First-principles data

* FeGa2Zr6 (P-62m): r2SCAN+DMFT at 600 K with a fixed double counting, paramagnetic, with an assumed rate for phonons (remark: with mostly assumed scattering) DMFT resistivity at 600 K 50 micro-ohm cm, DFT+DMFT thermopower S(600 K) -18.1 μV K⁻¹